{"compound": "P63/mmc Al5C3N(0001) on Pnma GeS(100)", "method": "r2SCAN+rVV10 with HSE06 band edges", "valence band offset E_v(film) − E_v(substrate) [eV]": -0.04, "conduction band offset E_c(film) − E_c(substrate) [eV]": 0.58}
{"compound": "Amm2 BaTiO3(100) on Pmc21 InGaN2(100) [wurtzite (11-20)]", "method": "r2SCAN+rVV10 with HSE06 band edges", "valence band offset E_v(film) − E_v(substrate) [eV]": -1.40, "conduction band offset E_c(film) − E_c(substrate) [eV]": 0.52}
{"compound": "MgS (100) (Fm-3m) deposited on ZnSe (100) (F-43m)", "method": "r2SCAN+rVV10 with HSE06 band edges", "valence band offset E_v(film) − E_v(substrate) [eV]": -1.26, "conduction band offset E_c(film) − E_c(substrate) [eV]": 0.233}
{"compound": "Fddd Sc2S3(001) on Pnma GeS(001)", "method": "r2SCAN+rVV10 with HSE06 band edges", "valence band offset E_v(film) − E_v(substrate) [eV]": -0.822, "conduction band offset E_c(film) − E_c(substrate) [eV]": -0.578}
{"compound": "ZnSnP2 (110) (I-42d) deposited on InGaP2 (112) (P-4m2) [zincblende (110)], fit 3", "method": "HSE06", "remark": "not checked against measurements", "valence band offset E_v(film) − E_v(substrate) [eV]": 0.05, "conduction band offset E_c(film) − E_c(substrate) [eV]": -0.03}
{"compound": "AlSb (110) (F-43m) deposited on InGaSb2 (112) (P-4m2) [zincblende (110)]", "method": "HSE06", "remark": "not checked against measurements", "valence band offset E_v(film) − E_v(substrate) [eV]": -0.57, "conduction band offset E_c(film) − E_c(substrate) [eV]": 0.87}
{"compound": "CaAgAs (0001) (P-62m) deposited on BaNiF6 (11-20) (R-3m)", "method": "r2SCAN+rVV10 with HSE06 band edges", "valence band offset E_v(film) − E_v(substrate) [eV]": 3.83}
{"compound": "F-43m ZnSe(111)A on I4/mmm La2O2Te(101), fit 3", "method": "r2SCAN+rVV10 with HSE06 band edges", "valence band offset E_v(film) − E_v(substrate) [eV]": -0.391, "conduction band offset E_c(film) − E_c(substrate) [eV]": -0.667}
{"compound": "I4/mmm Ca4As2O(001) on P-4m2 InGaSb2(001) [zincblende (100)]", "method": "r2SCAN+rVV10 with HSE06 band edges", "valence band offset E_v(film) − E_v(substrate) [eV]": -0.97, "conduction band offset E_c(film) − E_c(substrate) [eV]": 0.78}
{"compound": "RuSb2 (010) (Pnnm) deposited on Ca3AsN (110) (Pnma)", "method": "r2SCAN+rVV10 with HSE06 band edges", "valence band offset E_v(film) − E_v(substrate) [eV]": -0.29, "conduction band offset E_c(film) − E_c(substrate) [eV]": -1.40}
{"compound": "Cu2O (110) (Pn-3m) deposited on KPrS2 (10-14) (R-3m)", "method": "r2SCAN+rVV10 with HSE06 band edges", "remark": "4f levels left out", "valence band offset E_v(film) − E_v(substrate) [eV]": 0.823, "conduction band offset E_c(film) − E_c(substrate) [eV]": -0.301}
{"compound": "SiO2 (101) (I-42d) deposited on CaCd2Sb2 (10-11) (P-3m1)", "method": "r2SCAN+rVV10 with HSE06 band edges", "valence band offset E_v(film) − E_v(substrate) [eV]": -5.05, "conduction band offset E_c(film) − E_c(substrate) [eV]": 2.20}
{"compound": "ZrO2 (001) (P42/nmc) deposited on ZnF2 (100) (P42/mnm)", "method": "r2SCAN+rVV10 with HSE06 band edges", "valence band offset E_v(film) − E_v(substrate) [eV]": 1.51, "conduction band offset E_c(film) − E_c(substrate) [eV]": 1.05}
{"compound": "Fm-3m MgO(100) on I4/mmm Sr4As2O(001)", "method": "r2SCAN+rVV10 with HSE06 band edges", "valence band offset E_v(film) − E_v(substrate) [eV]": -3.03, "conduction band offset E_c(film) − E_c(substrate) [eV]": 1.91}
{"compound": "Bi2Se3 (0001) (R-3m) deposited on HfO2 (100) (Pca21)", "method": "r2SCAN+rVV10 with HSE06 band edges", "valence band offset E_v(film) − E_v(substrate) [eV]": 2.35}
{"compound": "GaSb (110) (F-43m) deposited on TiO2 (110) (P42/mnm)", "method": "r2SCAN+rVV10 with HSE06 band edges", "valence band offset E_v(film) − E_v(substrate) [eV]": 2.53, "conduction band offset E_c(film) − E_c(substrate) [eV]": -0.228}
{"compound": "BaCu4S3 (011) (Cmcm) deposited on InS (010) (Pnnm)", "method": "r2SCAN+rVV10 with HSE06 band edges", "valence band offset E_v(film) − E_v(substrate) [eV]": 1.06, "conduction band offset E_c(film) − E_c(substrate) [eV]": 0.04}
{"compound": "GaP (110) (F-43m) deposited on Bi2Te2S (0001) (R-3m)", "method": "r2SCAN+rVV10 with HSE06 band edges", "valence band offset E_v(film) − E_v(substrate) [eV]": -0.101, "conduction band offset E_c(film) − E_c(substrate) [eV]": 1.88}
{"compound": "BaZrO3 (110) (Pm-3m) deposited on BaSnO3 (110) (Pm-3m), fit 2", "method": "r2SCAN+rVV10 with HSE06 band edges", "valence band offset E_v(film) − E_v(substrate) [eV]": 0.196, "conduction band offset E_c(film) − E_c(substrate) [eV]": 2.29}
{"compound": "HfGeTe4 (010) (Cmc21) deposited on SnS (100) (Pnma)", "method": "r2SCAN+rVV10 with HSE06 band edges", "valence band offset E_v(film) − E_v(substrate) [eV]": 0.13}
{"compound": "AgI (110) (F-43m) deposited on Na2Se (110) (Fm-3m)", "method": "r2SCAN+rVV10 with HSE06 band edges", "valence band offset E_v(film) − E_v(substrate) [eV]": 0.387, "conduction band offset E_c(film) − E_c(substrate) [eV]": -0.285}
{"compound": "TlBiS2 (0001) (R-3m) deposited on Al2O3 (0001) (R-3c)", "method": "r2SCAN+rVV10 with HSE06 band edges", "valence band offset E_v(film) − E_v(substrate) [eV]": 3.23, "conduction band offset E_c(film) − E_c(substrate) [eV]": -4.57}
{"compound": "MgF2 (110) (P42/mnm) deposited on ZrSiO4 (100) (I41/amd)", "method": "r2SCAN+rVV10 with HSE06 band edges", "valence band offset E_v(film) − E_v(substrate) [eV]": -1.63, "conduction band offset E_c(film) − E_c(substrate) [eV]": 1.51}
{"compound": "La2O3 (110) (Ia-3) deposited on Ge3N4 (10-10) (P31c)", "method": "r2SCAN+rVV10 with HSE06 band edges", "valence band offset E_v(film) − E_v(substrate) [eV]": -1.13, "conduction band offset E_c(film) − E_c(substrate) [eV]": -0.04}